Within PBEsol+DMFT, hexagonal Ir5Co in No. 189 (remark: not the ground state) is found to have a γ_el of 23.664 mJ/(mol K²).